First-principles data

DFT-r2SCAN gives tetragonal Sc<sub>4</sub>SiSe<sub>3</sub> [I4/mmm, tetragonal] (-1% axial strain in the [100] direction) a softest optical mode frequency at q = 0 (negative if unstable) of 100.8 cm⁻¹.
HSE06 + spin-orbit coupling gives wurtz-stannite Cu<sub>2</sub>HgSiSe<sub>4</sub> an undoped a-axis Seebeck coefficient at 600 K of -597 uV/K, an undoped a-axis Seebeck coefficient at 900 K of -404 uV/K, a thermopower S (undoped, b direction, 600 K) of -641 uV/K, a thermopower S (undoped, b direction, 900 K) of -435 uV/K, an intrinsic Seebeck coefficient along the c axis at 600 K of -708 uV/K and an intrinsic Seebeck coefficient along the c axis at 900 K of -460 uV/K.
DFT-HSE06 gives triclinic In<sub>5</sub>AlAs<sub>2</sub>P<sub>4</sub> [P1, triclinic] (biaxially strained by +1% in the (010) plane) a unit cell dimension a of 7.267 Å, a unit-cell parameter b of 7.200 Å, a c-axis length of 8.074 Å, a mass density of 4.682 g/cc, an average nearest-neighbour interatomic distance of 2.498 Å and a shortest center-to-vertex distance in the As coordination polyhedron of 2.473 Å.
DFT-r2SCAN gives orthorhombic YbCoGe<sub>2</sub> [Cmcm, orthorhombic] a single-axis rms displacement u<sub>rms</sub> (Yb, 298 K) of 0.092 Å, a single-axis rms displacement u<sub>rms</sub> (Co, 298 K) of 0.094 Å and a single-axis rms displacement u<sub>rms</sub> (Ge, 298 K) of 0.096 Å.
DFT-r2SCAN predicts that Nb4Mn2Si5 [Ibam] has a mean atoms-in-molecules (AIM) charge on Nb of 0.89 e, a mean atoms-in-molecules (AIM) charge on Mn of 0.30 e and a mean atoms-in-molecules (AIM) charge on Si of -0.83 e.
r2SCAN+rVV10 predicts that trigonal MgS<sub>2</sub>O<sub>6</sub>F<sub>2</sub> [P-3, trigonal] has a constant-volume specific heat (Cv, 298 K) of 0.791 J g⁻¹ K⁻¹.
DFT-r2SCAN gives trigonal CsInHfF<sub>6</sub> [P312, trigonal] a zz component of the Cs electric-field-gradient tensor in its principal axis system of 1.90 ×10²¹ V/m², an EFG asymmetry (Cs) of 0.00, a magnitude of e²qQ/h at the Cs site of 0.157 MHz, a highest ν<sub>NQR</sub>(Cs) of 0.034 MHz, a zz component of the In electric-field-gradient tensor in its principal axis system of 3.30 ×10²¹ V/m² and an EFG asymmetry (In) of 0.00.
DFT-r2SCAN gives β-SrAl<sub>2</sub>O<sub>4</sub> [P6<sub>3</sub>, hexagonal] a bulk modulus K of 88 GPa.
r2SCAN+rVV10 shifted to the HSE06 gap gives C12H20N2O [P21] a long-wavelength refractive index of 1.69, an ion-clamped dielectric constant of 2.87, an index of refraction at 589 nm of 1.73, a long-wavelength refractive-index anisotropy of 0.193, a birefringence at a wavelength of 589 nm of 0.225 and an Abbe's number of 27.
r2SCAN+rVV10 gives Tl2Sc2NpS6 [C2/m] a hole effective mass at 9° from the normal to the ab plane of 1.8 m₀, a hole mass 9° off the a-axis of 3.1 m₀ and an effective mass of holes in the b direction of 5.6 m₀.
DFT-HSE06 predicts that tetragonal FeIrSi<sub>2</sub> [P4/mmm, tetragonal] has a C<sub>13</sub> of 211.2 GPa, a C<sub>33</sub> of 415.7 GPa, a C<sub>44</sub> of 53.03 GPa, a ν (Hill average) of 0.362, a longitudinal sound velocity v<sub>l</sub> (polycrystalline) of 5.940 km s⁻¹ and a S-wave velocity of the polycrystalline material of 2.764 km s⁻¹.
DFT-r2SCAN gives monoclinic Ni<sub>3</sub>Au<sub>2</sub>Zn<sub>4</sub> [C2/m, monoclinic] a bulk modulus K of 159 GPa.